First-principles data

| formula | symmetry | theory | net magnetic moment [μB per formula unit] |
|---|---|---|---|
| UBi | Pm-3m | r2SCAN+rVV10 | 3.07 |